Calculated properties

According to LDA, hexagonal TiClF (space group #194) (remark: another spin order may be lower) has a total magnetic moment per formula unit of 0.74 Bohr magnetons. At the r²SCAN level, tetragonal MgPd intermetallic (space group #123) shows a total spin moment per formula unit of 0.00 μB. At the r²SCAN level, YbIrF6 (space group Fm-3m) shows a net magnetic moment of 1.00 μB/formula unit. According to r²SCAN+rVV10, trigonal cesium copper cadmium chloride (Cs3CuCd2Cl9) (space group #164) has a total magnetic moment per formula unit of 1.00 Bohr magnetons. At the r²SCAN+rVV10 level, monoclinic strontium tungsten phosphide (Sr3WP4) (space group #14) shows a total spin moment of 0.00 μB per formula unit. According to r²SCAN, tetragonal In2ZnGeN4 (space group #121) has a total spin moment per formula unit of 0.00 μB. At the r²SCAN level, tetragonal barium cobalt ruthenium oxide (Ba2CoRuO6) (space group #139) shows a total magnetic moment of 0.00 μB/formula unit. At the HSE06+D3 level, rhombohedral zinc manganese telluride (ZnMnTe2) (space group #160) shows a magnetic moment of 0.00 μB per formula unit. At the LDA level, tetragonal magnesium manganese telluride (MgMnTe2) (space group #115) (remark: not the ground state) shows a total magnetic moment of 5.0 μB per formula unit. At the r²SCAN level, orthorhombic sodium chromium nitride (Na2CrN2) (space group #72) shows a net magnetic moment of 0.00 μB per formula unit. According to HSE06, orthorhombic magnesium iron molybdenum oxide (MgFeMoO4) (space group #44) has a total magnetic moment per formula unit of 0.00 Bohr magnetons. At the r²SCAN level, tetragonal scandium chromium zinc carbide (Sc2CrZnC) (space group #123) shows a net magnetic moment of 2.2 μB per formula unit. At the r²SCAN+U level, tetragonal magnesium titanium oxide (MgTi2O4) (space group #88) shows a total magnetic moment per formula unit of 0.00 μB. According to r²SCAN+rVV10, hexagonal KAs4O6I (space group #191) has a total spin moment of 0.00 μB/formula unit. According to HSE06, BaAgSF (space group P4/nmm) has a total magnetic moment per formula unit of 0.00 μB. According to r²SCAN+rVV10, HfZrS6 (space group Pm) has a total magnetic moment per formula unit of 0.00 μB.